Formula; Symmetry; Case; Theory; Remark; Theoretical bandgap energy [eV]; lab value
InN; R3m; -; r2SCAN50; -; 2.93; InN (P63mc): band gap = 0.7 eV (300 K, direct)
Pd5Se2; C2/c; -; r2SCAN; -; 0.00; -
Sc4HfZrCo6; I4/mmm; -; PBEsol; -; 0.00; -
Cs4SrPu3O12; Im-3m; -; r2SCAN; -; 0.37; -
Bi1.5Fe0.5S3; P1; disordered solid solution; HSE06; The cell didn't keep the structure that is given, since its atoms moved up to 1.1 Å from their sites, so its values are those of a distorted form; 1.50; -
Ge11Si5; P3m1; -; SOGGA; doubtful: the gap is so narrow that the bands may be crossed or inverted; 0.05; -
In5Br4I; C2/m; [001], [010] shear strain component = +2.4%; HSE06; -; 1.75; -
NiPdCuSb; F-43m; -; r2SCAN; -; 0.00; -